DFT results

Q: What does DFT (r2SCAN) give for Pt7HfSi2 [I4/mmm]?
A: The EFG asymmetry parameter η at the Hf site is 0.00 and the EFG asymmetry parameter η at the Si site is 0.00.

Task: estimate the DFT (r2SCAN) result for Ir2USi2 [I4/mmm].
Answer: EFG asymmetry parameter η at the Si site 0.00

Q: What does DFT (r2SCAN) give for Ga2Co3MnV2 [Pn-3m]?
A: The EFG asymmetry parameter η at the Co site is 0.00, the magnitude of e²qQ/h at the Co site is 13.4 MHz, the highest nuclear quadrupole resonance frequency of cobalt is 2.88 MHz, the EFG tensor eigenvalue Vzz for Ga is -1.91 ×10²¹ V/m², the EFG asymmetry parameter η at the Ga site is 0.00 and the magnitude of e²qQ/h at the Ga site is 7.88 MHz.

Q: What does DFT (r2SCAN) give for Ga4Ir2Ru [I4/mmm]?
A: The EFG asymmetry parameter η at the Ru site is 0.00, the EFG tensor eigenvalue Vzz for Ga is 9.43 ×10²¹ V/m² and the EFG asymmetry parameter η at the Ga site is 0.10.

Task: estimate the DFT (r2SCAN) result for Au3O2(CO3)2 [P21/c].
Answer: EFG asymmetry parameter η at the C site 0.17

Task: estimate the DFT (r2SCAN) result for Ir4Ni2Hf2B [I4/mmm].
Answer: EFG asymmetry parameter η at the Hf site 0.00, EFG tensor eigenvalue Vzz for Ni 1.94 ×10²¹ V/m² and EFG asymmetry parameter η at the Ni site 0.00